Computed values

Ti12BaS16 (Cm, no. 8) / r2SCAN / ΔE_f: -1.73 eV/atom
C14H11ClN2O (P-1) / r2SCAN+rVV10 shifted to the HSE06 gap / refractive index at 589 nm in a direction 31° from the b axis: 1.72 / refractive index at 589 nm in a direction 28° from the a axis: 1.90 / RI at 589 nm (50° from the c axis): 2.00
Al11RuCa (C2/m, no. 12), 99Ru Mössbauer parameters / r2SCAN / ruthenium isomer shift referenced to metallic ruthenium: -0.41 mm/s / electric quadrupole interaction parameter eQV_zz for ruthenium: 0.07 mm/s / principal EFG component V_zz at the Ru site: 0.91 ×10²¹ V/m² / electric field gradient asymmetry η at the ruthenium nucleus: 0.89
Ni3Ga7 (Im-3m), neutral Ga vacancy (7-fold site), 40-atom cell, Ga-rich / SOGGA (remark: doubtful: it includes the strain energy of another functional's geometry) / formation energy: 2.29 eV